{"formula": "HfO6S", "sg": "Pnma", "xc": "r2SCAN", "size of the S NMR quadrupolar coupling CQ [MHz]": 0.744, "position of the highest-frequency peak in the sulfur NQR spectrum [MHz]": 0.409}